Calculated properties

KCuNpS3 (space group Cmcm) by r²SCAN → maximum phonon wavenumber 321 cm⁻¹, average phonon frequency ⟨ω⟩ 173 cm⁻¹, Debye temperature ΘD based on the mean phonon frequency ⟨ω⟩ 331 K, width of the largest phonon bandgap 59 cm⁻¹, vibrational energy at 0 K 32.1 meV per atom, gravimetric heat capacity at constant volume (298 K) 0.321 J g⁻¹ K⁻¹
Tl4PbSe3 (space group I4/mcm) by r2SCAN+rVV10 (remark: has imaginary modes; may be too low, without LO-TO splitting) → maximum phonon wavenumber 141 cm⁻¹
LaScS3 (space group Pnma) by r²SCAN → maximum phonon wavenumber 388 cm⁻¹, highest Γ-point LO phonon wavenumber 388 cm⁻¹, average phonon frequency ⟨ω⟩ 196 cm⁻¹, Debye temperature ΘD based on the mean phonon frequency ⟨ω⟩ 377 K, width of the largest phonon bandgap 15 cm⁻¹, vibrational energy at 0 K 36.5 meV per atom
C8H10O8P2U (space group P21/c) by r2SCAN+rVV10 → maximum phonon wavenumber 3197 cm⁻¹, highest Γ-point LO phonon wavenumber 3191 cm⁻¹, average phonon frequency ⟨ω⟩ 974 cm⁻¹, Debye temperature ΘD based on the mean phonon frequency ⟨ω⟩ 1868 K, width of the largest phonon bandgap 1404 cm⁻¹, vibrational energy at 0 K 181.1 meV per atom
RuSeS (space group P213) by r²SCAN → maximum phonon wavenumber 382 cm⁻¹, highest Γ-point LO phonon wavenumber 382 cm⁻¹, average phonon frequency ⟨ω⟩ 253 cm⁻¹, Debye temperature ΘD based on the mean phonon frequency ⟨ω⟩ 485 K, width of the largest phonon bandgap 44 cm⁻¹, vibrational energy at 0 K 47.0 meV per atom
NaAg(NO2)2 (sodium silver nitrite) (space group Fdd2) by r²SCAN → maximum phonon wavenumber 1380 cm⁻¹, highest Γ-point LO phonon wavenumber 1380 cm⁻¹, average phonon frequency ⟨ω⟩ 408 cm⁻¹, Debye temperature ΘD based on the mean phonon frequency ⟨ω⟩ 783 K, width of the largest phonon bandgap 485 cm⁻¹, vibrational energy at 0 K 75.9 meV per atom
Ca2Hf3O8 (space group C2/m) by r²SCAN → maximum phonon wavenumber 680 cm⁻¹, highest Γ-point LO phonon wavenumber 674 cm⁻¹, average phonon frequency ⟨ω⟩ 341 cm⁻¹, Debye temperature ΘD based on the mean phonon frequency ⟨ω⟩ 653 K, width of the largest phonon bandgap 0 cm⁻¹, vibrational energy at 0 K 63.3 meV per atom
Ta2Ir2GaSb (space group I-42d) by r²SCAN → maximum phonon wavenumber 236 cm⁻¹, highest Γ-point LO phonon wavenumber 236 cm⁻¹, average phonon frequency ⟨ω⟩ 158 cm⁻¹, Debye temperature ΘD based on the mean phonon frequency ⟨ω⟩ 304 K, width of the largest phonon bandgap 0 cm⁻¹, vibrational energy at 0 K 29.4 meV per atom
ZnCoP2O7 (space group P21/c) by r2SCAN+U → maximum phonon wavenumber 1236 cm⁻¹, highest Γ-point LO phonon wavenumber 1233 cm⁻¹, average phonon frequency ⟨ω⟩ 486 cm⁻¹, Debye temperature ΘD based on the mean phonon frequency ⟨ω⟩ 931 K, width of the largest phonon bandgap 188 cm⁻¹, vibrational energy at 0 K 90.3 meV per atom
Ba6HfO8 (space group Fm-3m) by r²SCAN → maximum phonon wavenumber 555 cm⁻¹, average phonon frequency ⟨ω⟩ 210 cm⁻¹, Debye temperature ΘD based on the mean phonon frequency ⟨ω⟩ 402 K, width of the largest phonon bandgap 94 cm⁻¹, vibrational energy at 0 K 39.0 meV per atom, gravimetric heat capacity at constant volume (298 K) 0.297 J g⁻¹ K⁻¹
K6MnS4 (space group P63mc) by r2SCAN+rVV10 → maximum phonon wavenumber 293 cm⁻¹, highest Γ-point LO phonon wavenumber 293 cm⁻¹, average phonon frequency ⟨ω⟩ 146 cm⁻¹, Debye temperature ΘD based on the mean phonon frequency ⟨ω⟩ 280 K, width of the largest phonon bandgap 35 cm⁻¹, vibrational energy at 0 K 27.1 meV per atom
BiMn3(BO3)4 (space group C2) by r2SCAN+U → maximum phonon wavenumber 1420 cm⁻¹, highest Γ-point LO phonon wavenumber 1420 cm⁻¹, average phonon frequency ⟨ω⟩ 520 cm⁻¹, Debye temperature ΘD based on the mean phonon frequency ⟨ω⟩ 998 K, width of the largest phonon bandgap 199 cm⁻¹, vibrational energy at 0 K 96.7 meV per atom